DFT results

* TiNbTaAl5 (P4/mmm, no. 123): r²SCAN unit-cell volume (8 atoms) 129.1 Å³, volume per atom 16.14 Å³
* Cd2SeTe (P-4m2, no. 115): bond-order (force field) unit cell volume 122.5 Å³, number of atoms in the cell 4
* Mn2FeBe3 (R-3m, no. 166): r²SCAN unit cell volume (hexagonal axes, Z = 3) 181.1 Å³
* RuWO5 (Amm2): PBEsol unit cell volume 178.6 Å³, number of atoms in the cell 14
* Sc4Ir3 (R-3m, no. 166): SevenNet-0 (machine-learned potential) volume of the unit cell (hexagonal axes) 404.0 Å³, number of formula units Z 3, volume per atom 19.24 Å³
* K2Cu2(SO4)3 (P2_12_12_1, no. 19): r²SCAN unit-cell volume (Z = 4) 1076 Å³, volume per atom 14.16 Å³
* 3C-gallium phosphide: PBEsol conventional cell volume (Z = 4) 161.0 Å³
* Y17Zr20N40 (R3m, no. 160): r²SCAN unit-cell volume (hexagonal axes) 3135 Å³, number of formula units Z 3
* zinc blende magnesium selenide: PBE volume of the conventional unit cell (Z = 4) 216.0 Å³, volume per atom 26.99 Å³
* SrPtAl3 (Fmm2, no. 42): r²SCAN unit-cell volume (20 atoms) 415.5 Å³, volume per atom 20.78 Å³
* BeSb2 (C2/c, no. 15): r²SCAN+rVV10 unit cell volume 1241 Å³, number of atoms in the cell 48
* B19 TiPt (Pmma): PBE unit cell volume 62.66 Å³, number of atoms in the cell 4
* WMoN2 (P3m1, no. 156): LDA volume of the conventional unit cell 78.40 Å³, number of formula units Z 2
* AgAuF4 (I4/mcm): PBE volume of the unit cell (24 atoms) 380.7 Å³
* K2In2TeS3 (C2/c, no. 15): r²SCAN+rVV10 cell volume 1941 Å³, number of formula units Z 8
* TiNb2CN2 (I4/mmm, no. 139): MACE-MPA-0 (machine-learned potential) volume of the conventional unit cell (12 atoms) 127.9 Å³
* double perovskite Ba2YbTaO6: r²SCAN volume of the conventional unit cell (Z = 4) 592.4 Å³
* DyAl2 (Fd-3m): r²SCAN unit cell volume 486.5 Å³, number of atoms in the cell 24
* Zr3AgAu5Al3 (Imm2, no. 44): PET-OMat-S (machine-learned potential) unit-cell volume 440.9 Å³, number of atoms in the cell 24
* Sc3InAlN5 (Imm2, no. 44): PBE volume of the unit cell 225.7 Å³, number of formula units Z 2
* calcium sulfate (I4_1/a, no. 88): r²SCAN unit cell volume (Z = 4) 273.1 Å³
* GaAl2As2Sb (I-4m2, no. 119): PET-OMat-S (machine-learned potential) cell volume 309.4 Å³, number of formula units Z 2
* SrPdZn (Pnma, no. 62): r²SCAN+D3(BJ) conventional cell volume (12 atoms) 260.5 Å³, volume per atom 21.71 Å³
* Ta2NiS5 (Cmcm): PET-OMAD-S+D3(BJ) (machine-learned potential) volume of the conventional unit cell 564.1 Å³, number of atoms in the cell 32